film of Os(0001) on LiTaO₃(10−10) by r²SCAN+rVV10 => spacing 2.13 Å
film of Cu₃Au(111) on CaWO₄(001) by r²SCAN+rVV10 => spacing 2.42 Å
film of Au(001) on corundum-structured Al₂O₃(01−12) by r²SCAN+rVV10 => spacing 2.29 Å
film of Mo(110) on rutile-structured SiO₂(110) by r²SCAN+rVV10 => spacing 1.92 Å
film of Cu(111) on YF₃(010) by r²SCAN+rVV10 => spacing 2.44 Å
film of Ti(0001) on NiSi₂(111) by r²SCAN+rVV10 => spacing 1.68 Å
film of Pb(111) on Y₂SiO₅(001) by r²SCAN+rVV10 => spacing 2.57 Å
film of TiAl(101) on IrO₂(100) by r²SCAN+rVV10 => spacing 0.59 Å
film of Mg(0001) on diamond-structured C(111) by r²SCAN+rVV10 => spacing 2.04 Å
film of Ir(001) on BeO(11−20) by r²SCAN+rVV10 => spacing 2.09 Å
Ni(111) on LaAlO3(11−20) (rhombohedral perovskite structure) by r²SCAN+rVV10 => spacing 1.56 Å
film of Ta(110) on Mg-terminated MgB₂(0001) by r²SCAN+rVV10 => spacing 2.62 Å